Within time-dependent r2SCAN, MnVS3 (space group P21/m) is found to have an energy loss at the strongest EEL peak by time-dependent density functional theory of 22.1 eV.